Calculated properties

Formula & Space group & Theory & Result \\
\hline
2H-copper aluminum dioxide & P6$_{3}$/mmc, No. 194 & HSE06 hybrid DFT & conventional cell volume 79.87 Å³; number of formula units Z 2 \\
RbAlO2 & I-42d & HSEsol & cell volume V (16 atoms) 241.6 Å³; volume per atom 15.10 Å³ \\
rhombohedral AgB$_{2}$Li$_{2}$ & R$\bar{3}$m, No. 166 & r²SCAN+rVV10 & unit cell volume (hexagonal axes) 173.8 Å³; number of atoms in the cell 15 \\
orthorhombic Au$_{2}$B & Pnnm, No. 58 & HSE06 hybrid DFT & unit cell volume 92.63 Å³; number of formula units Z 2 \\
tetragonal Ga$_{2}$SbY & P4/mmm, No. 123 & SevenNet-l3i5 (machine-learned potential) & unit-cell volume 91.04 Å³; number of atoms in the cell 4 \\
trigonal ordered MoSe$_{0.25}$Te$_{1.75}$ & P3m1, No. 156 & rev-vdW-DF2 & unit cell volume 299.7 Å³; number of atoms in the cell 12; volume per atom 24.97 Å³ \\
hexagonal Sb$_{2}$Te & P$\bar{3}$m1, No. 164 & vdW-DF3-opt2 & unit cell volume 286.7 Å³; number of formula units Z 3 \\
Mg4ZrN4 & P-43m & PET-MAD-S 1.6 (machine-learned potential) & cell volume 118.2 Å³; number of formula units Z 1 \\
scheelite-type hafnium germanate & - & DFT (PBEsol) & unit cell volume (24 atoms) 247.0 Å³; volume per atom 10.29 Å³ \\
tetragonal HfN$_{3}$TiZr & I4mm, No. 107 & SevenNet-l3i5 (machine-learned potential) & cell volume 135.8 Å³; number of atoms in the cell 12 \\
trigonal Mg$_{8}$N$_{2}$Sc & P$\bar{3}$m1, No. 164 & r2SCAN meta-GGA & cell volume V (Z = 1) 202.7 Å³; volume per atom 18.43 Å³ \\
Na3LiZr2Se6 & C2/m & r2SCAN meta-GGA & volume of the unit cell 556.1 Å³; number of formula units Z 2; volume per atom 23.17 Å³ \\